{"formula": "Ti3Ir2In3", "sg": "P-62m", "xc": "r2SCAN meta-GGA", "bare intraband plasma frequency ħω_p [eV]": 2.07, "lowest of the three principal unscreened plasma energies [eV]": 1.66, "position of the lowest plasmon resonance [eV]": 13.83, "Q_LSP (−ε′/ε″) at 633 nm": 0.06, "solar energy absorption of an opaque layer [%]": 41, "luminous transmittance of a 10 nm thick film [%]": 20}